Computed values

orthorhombic LaTiO3 in Pnma, La migration by the vacancy mechanism, charge: 3, path: the easiest that leads in all three directions by r2SCAN+U on a learned potential's paths → migration barrier in all three directions 2.81 eV